Calculated properties

Q: What does r2SCAN meta-GGA give for indium chromium oxide (InCrO₃) (space group R-3)?
A: The V/N is 11 A^3/atom.